First-principles data

Q: What does r2SCAN+rVV10 give for CdGeBi2 (I-42d, no. 122)?
A: The percentage of solar radiation absorbed by an opaque slab is 54 %, the T_lum (film thickness 10 nm) is 28 %, the width of the energy range where the principal components of Re ε differ in sign is 0.00 eV and the absorptive part ε_2 of the interband dielectric function averaged from 800 to 2500 nm is 22.

Q: What does r2SCAN+U+rVV10 give for TiF (R-3m, no. 166)?
A: The percentage of solar radiation absorbed by an opaque slab is 63 %, the T_lum (film thickness 10 nm) is 37 %, the width of the energy range where the principal components of Re ε differ in sign is 0.00 eV and the absorptive part ε_2 of the interband dielectric function averaged from 800 to 2500 nm is 6.0.

Task: estimate the r²SCAN result for Sc4GeSiC (Cmcm).
Answer: percentage of solar radiation absorbed by an opaque slab 53 %, T_lum (film thickness 10 nm) 25 %, width of the energy range where the principal components of Re ε differ in sign 0.00 eV and absorptive part ε_2 of the interband dielectric function averaged from 800 to 2500 nm 19

Q: What does r²SCAN give for ordered TiSb0.5P0.5 (R3m, no. 160)?
A: The percentage of solar radiation absorbed by an opaque slab is 47 %, the T_lum (film thickness 10 nm) is 26 %, the width of the energy range where the principal components of Re ε differ in sign is 0.00 eV and the absorptive part ε_2 of the interband dielectric function averaged from 800 to 2500 nm is 38.